Task: estimate the r²SCAN result for B2 Mo2 Zr1 (space group P4/mbm) (spin-orbit: if heavy).
Answer: logarithmic mean energy of the phonons that couple 26.1 meV and product of λ and the phonons' mean square energy in r2SCAN, with any correction for spin-orbit coupling 316 meV²